{"compound": "orthorhombic Cd2ZnTe2Se", "space_group": "Cmc21", "system": "H at an interstitial site (H_i), defect formation energy minimized over growth conditions", "method": "r²SCAN+rVV10 with HSE06 band edges", "defect formation energy at the valence band maximum (q = +1) [eV]": 1.09, "defect formation energy at the valence band maximum (q = -1) [eV]": 3.14}
{"compound": "tetragonal LaCuOSe", "space_group": "P4/nmm", "system": "Zr on the La site (Zr_La), defect formation energy minimized over growth conditions", "method": "r²SCAN with HSE06 band edges", "remark": "further charges may be stable", "defect formation energy at the valence band maximum (q = +1) [eV]": 0.12, "defect formation energy at the valence band maximum (q = 0) [eV]": 1.95}
{"compound": "orthorhombic BaSi2O2N2", "space_group": "Pbcn", "system": "antisite N on the Si sublattice (N_Si), defect formation energy minimized over growth conditions", "method": "r²SCAN with HSE06 band edges", "defect formation energy at the valence band maximum (q = +1) [eV]": 7.07, "defect formation energy at the valence band maximum (q = 0) [eV]": 10.02, "defect formation energy at the valence band maximum (q = -1) [eV]": 11.95, "defect formation energy at the valence band maximum (q = -2) [eV]": 15.29, "defect formation energy at the valence band maximum (q = -3) [eV]": 19.70}
{"compound": "wurtz-stannite AgCd2GaS4", "system": "H at an interstitial site (H_i), defect formation energy minimized over growth conditions", "method": "r²SCAN with HSE06 band edges", "defect formation energy at the valence band maximum (q = +1) [eV]": 0.02, "defect formation energy at the valence band maximum (q = -1) [eV]": 4.06}
{"compound": "monoclinic Ag2CdGeTeSe3", "space_group": "Cm", "system": "missing Cd atom (v_Cd), defect formation energy minimized over growth conditions", "method": "r²SCAN+rVV10 with HSE06 band edges", "defect formation energy at the valence band maximum (q = 0) [eV]": 1.09, "defect formation energy at the valence band maximum (q = -1) [eV]": 1.39, "defect formation energy at the valence band maximum (q = -2) [eV]": 1.70}
{"compound": "rhombohedral Ba3(AsO4)2", "space_group": "R-3m", "system": "missing O atom (v_O), Wyckoff site 18h, x = 0.16, y = 0.84, z = 0.57, growth conditions giving the lowest defect formation energy", "method": "r²SCAN with HSE06 band edges", "remark": "further charges may be stable", "defect formation energy at the valence band maximum (q = +2) [eV]": -4.57, "defect formation energy at the valence band maximum (q = +1) [eV]": -1.75, "defect formation energy at the valence band maximum (q = 0) [eV]": 0.29}
{"compound": "orthorhombic Ba2CaBi2", "space_group": "Cmc21", "system": "Co on the Ca site (Co_Ca), defect formation energy minimized over growth conditions", "method": "r²SCAN+rVV10 with HSE06 band edges", "defect formation energy at the valence band maximum (q = +3) [eV]": 2.57, "defect formation energy at the valence band maximum (q = +2) [eV]": 2.21, "defect formation energy at the valence band maximum (q = +1) [eV]": 2.15, "defect formation energy at the valence band maximum (q = 0) [eV]": 2.23, "defect formation energy at the valence band maximum (q = -1) [eV]": 3.04}
{"compound": "monoclinic BiSb3Te6", "space_group": "Cm", "system": "antisite Bi on the Sb sublattice (Bi_Sb), Wyckoff position 2a at (0.69, 0, 0.9), chemical potentials most favourable to the defect", "method": "r²SCAN+rVV10 with HSE06 band edges", "defect formation energy at the valence band maximum (q = 0) [eV]": -0.02}
{"compound": "monoclinic Ba2CaUO6", "space_group": "C2/m", "system": "Li on the Ca site (Li_Ca), defect formation energy minimized over growth conditions", "method": "r²SCAN with HSE06 band edges", "defect formation energy at the valence band maximum (q = -1) [eV]": 2.39}
{"compound": "PtSi3P2", "space_group": "P1", "system": "Ge on P's site, site 1a at 0.44 0.68 0.33, in the growth that favours it most", "method": "r²SCAN with HSE06 band edges", "defect formation energy at the valence band maximum (q = 0) [eV]": 1.00, "defect formation energy at the valence band maximum (q = -1) [eV]": 1.01}
{"compound": "K3NaTh2O6", "space_group": "C2/c", "system": "Na on K's site, site 4c at 0.25 0.25 0, in the growth that favours it most", "method": "r²SCAN with HSE06 band edges", "defect formation energy at the valence band maximum (q = 0) [eV]": 0.17, "defect formation energy at the valence band maximum (q = -2) [eV]": 11.44}
{"compound": "rhombohedral perovskite LaAlO3", "system": "F on the O site (F_O), defect formation energy minimized over growth conditions", "method": "r²SCAN with HSE06 band edges", "remark": "further charges may be stable", "defect formation energy at the valence band maximum (q = +1) [eV]": -3.55}
{"compound": "monoclinic La2YRhO6", "space_group": "P21/c", "system": "missing La atom (v_La), defect formation energy minimized over growth conditions", "method": "r²SCAN with HSE06 band edges", "remark": "further charges may be stable", "defect formation energy at the valence band maximum (q = -2) [eV]": 3.85, "defect formation energy at the valence band maximum (q = -3) [eV]": 5.11}
{"compound": "monoclinic V2WO8", "space_group": "Cm", "system": "F on the O site (F_O), Wyckoff position 2a at (0.0, 0, 0.62), chemical potentials most favourable to the defect", "method": "r²SCAN with HSE06 band edges", "remark": "further charges may be stable", "defect formation energy at the valence band maximum (q = +1) [eV]": -2.21}
{"compound": "4H-SiC", "system": "Co on the Si site (Co_Si), 2b site at fractional coordinates 1/3, 2/3, 0.25, optimal growth conditions for forming this defect", "method": "r²SCAN with HSE06 band edges", "defect formation energy at the valence band maximum (q = +1) [eV]": 2.52, "defect formation energy at the valence band maximum (q = 0) [eV]": 3.84, "defect formation energy at the valence band maximum (q = -1) [eV]": 5.57, "defect formation energy at the valence band maximum (q = -2) [eV]": 7.79}
{"compound": "strontianite (SrCO3)", "space_group": "Pnma", "system": "Ho on the Sr site (Ho_Sr), defect formation energy minimized over growth conditions", "method": "r²SCAN with HSE06 band edges", "defect formation energy at the valence band maximum (q = +1) [eV]": -2.60, "defect formation energy at the valence band maximum (q = 0) [eV]": 2.69, "defect formation energy at the valence band maximum (q = -1) [eV]": 6.44}
{"compound": "Cd3TeS2", "space_group": "Fdd2", "system": "Cd vacancy, site 16b at 0.02 0.08 0.51, in the growth that favours it most", "method": "r²SCAN+rVV10 with HSE06 band edges", "defect formation energy at the valence band maximum (q = -2) [eV]": 3.59}
{"compound": "monoclinic ZnSiAsP", "space_group": "Cc", "system": "missing P atom (v_P), defect formation energy minimized over growth conditions", "method": "r²SCAN with HSE06 band edges", "defect formation energy at the valence band maximum (q = +2) [eV]": 2.12, "defect formation energy at the valence band maximum (q = +1) [eV]": 1.61, "defect formation energy at the valence band maximum (q = 0) [eV]": 2.62, "defect formation energy at the valence band maximum (q = -1) [eV]": 3.54}
{"compound": "LiSi2N3", "space_group": "Cmc21", "system": "Al on Si's site, in the growth that favours it most", "method": "r²SCAN with HSE06 band edges", "remark": "further charges may be stable", "defect formation energy at the valence band maximum (q = 0) [eV]": 1.73, "defect formation energy at the valence band maximum (q = -1) [eV]": 3.03}
{"compound": "monoclinic Cu2ZnGeTe3S", "space_group": "Cm", "system": "H at an interstitial site (H_i), defect formation energy minimized over growth conditions", "method": "r²SCAN+rVV10 with HSE06 band edges", "defect formation energy at the valence band maximum (q = +1) [eV]": 1.45, "defect formation energy at the valence band maximum (q = 0) [eV]": 1.91, "defect formation energy at the valence band maximum (q = -1) [eV]": 2.64}
{"compound": "wurtzite BeSe", "space_group": "P63mc", "system": "Al on Be's site, in the growth that favours it most", "method": "r²SCAN with HSE06 band edges", "defect formation energy at the valence band maximum (q = +1) [eV]": -1.30, "defect formation energy at the valence band maximum (q = -1) [eV]": 5.54}
{"compound": "thortveitite (Sc2Si2O7)", "system": "missing O atom (v_O), 2c site (0, 0, 0.5), most favorable growth conditions for this defect", "method": "r²SCAN with HSE06 band edges", "remark": "further charges may be stable", "defect formation energy at the valence band maximum (q = +2) [eV]": -6.69, "defect formation energy at the valence band maximum (q = 0) [eV]": 0.92}
{"compound": "tetragonal Li2CN2", "space_group": "I4/mmm", "system": "Cu at an interstitial site (Cu_i), defect formation energy minimized over growth conditions", "method": "r²SCAN with HSE06 band edges", "defect formation energy at the valence band maximum (q = 0) [eV]": 3.83, "defect formation energy at the valence band maximum (q = -1) [eV]": 7.30}
{"compound": "triclinic La4Zr3O12", "space_group": "P1", "system": "missing La atom (v_La), Wyckoff position 1a at (0.1, 0.27, 0.57), chemical potentials most favourable to the defect", "method": "r²SCAN with HSE06 band edges", "remark": "further charges may be stable", "defect formation energy at the valence band maximum (q = +3) [eV]": 0.39, "defect formation energy at the valence band maximum (q = +2) [eV]": 1.06, "defect formation energy at the valence band maximum (q = +1) [eV]": 2.33, "defect formation energy at the valence band maximum (q = 0) [eV]": 3.55, "defect formation energy at the valence band maximum (q = -1) [eV]": 5.28, "defect formation energy at the valence band maximum (q = -2) [eV]": 7.61}
{"compound": "molybdenite (MoS2)", "space_group": "P63/mmc", "system": "As on the Mo site (As_Mo), defect formation energy minimized over growth conditions", "method": "r²SCAN+rVV10 with HSE06 band edges", "defect formation energy at the valence band maximum (q = 0) [eV]": 3.18, "defect formation energy at the valence band maximum (q = -1) [eV]": 3.55, "defect formation energy at the valence band maximum (q = -2) [eV]": 4.92}
{"compound": "orthorhombic LiCl·H2O", "space_group": "Cmcm", "system": "missing H atom (v_H), defect formation energy minimized over growth conditions", "method": "r²SCAN with HSE06 band edges", "defect formation energy at the valence band maximum (q = +1) [eV]": 0.23, "defect formation energy at the valence band maximum (q = 0) [eV]": 1.92, "defect formation energy at the valence band maximum (q = -1) [eV]": 3.72}
{"compound": "CaIr2P2", "space_group": "P3221", "system": "C on P's site, in the growth that favours it most", "method": "r²SCAN with HSE06 band edges", "defect formation energy at the valence band maximum (q = +1) [eV]": 1.05, "defect formation energy at the valence band maximum (q = -1) [eV]": 1.81}
{"compound": "monoclinic Ge(TeO3)2", "space_group": "P21/c", "system": "Sb on the Te site (Sb_Te), defect formation energy minimized over growth conditions", "method": "r²SCAN with HSE06 band edges", "remark": "further charges may be stable", "defect formation energy at the valence band maximum (q = +1) [eV]": 1.04, "defect formation energy at the valence band maximum (q = 0) [eV]": 1.63, "defect formation energy at the valence band maximum (q = -1) [eV]": 3.74}
{"compound": "tetragonal Cu2GaAlTe4", "space_group": "I-4", "system": "antisite Ga on the Cu sublattice (Ga_Cu), Wyckoff position 2a at (0, 0, 0), chemical potentials most favourable to the defect", "method": "r²SCAN+rVV10 with HSE06 band edges", "remark": "further charges may be stable", "defect formation energy at the valence band maximum (q = +2) [eV]": 0.11, "defect formation energy at the valence band maximum (q = 0) [eV]": 1.51}
{"compound": "ZrO2", "space_group": "Pca21", "system": "Ni on Zr's site, in the growth that favours it most", "method": "r²SCAN with HSE06 band edges", "remark": "further charges may be stable", "defect formation energy at the valence band maximum (q = +2) [eV]": 0.74, "defect formation energy at the valence band maximum (q = +1) [eV]": 1.81, "defect formation energy at the valence band maximum (q = 0) [eV]": 2.88, "defect formation energy at the valence band maximum (q = -1) [eV]": 4.32, "defect formation energy at the valence band maximum (q = -2) [eV]": 6.17, "defect formation energy at the valence band maximum (q = -3) [eV]": 11.04}
{"compound": "2H-WSe2", "system": "Sb on the W site (Sb_W), defect formation energy minimized over growth conditions", "method": "r²SCAN+rVV10 with HSE06 band edges", "defect formation energy at the valence band maximum (q = +1) [eV]": 3.56, "defect formation energy at the valence band maximum (q = 0) [eV]": 3.49, "defect formation energy at the valence band maximum (q = -1) [eV]": 4.01, "defect formation energy at the valence band maximum (q = -2) [eV]": 5.39, "defect formation energy at the valence band maximum (q = -3) [eV]": 7.11}
{"compound": "monoclinic AlWO4", "space_group": "C2/m", "system": "N on the O site (N_O), Wyckoff 4i, x = 0.39, y = 0, z = 0.22, growth conditions giving the defect its lowest formation energy", "method": "r²SCAN with HSE06 band edges", "defect formation energy at the valence band maximum (q = +1) [eV]": -0.09, "defect formation energy at the valence band maximum (q = 0) [eV]": 1.25, "defect formation energy at the valence band maximum (q = -1) [eV]": 2.76}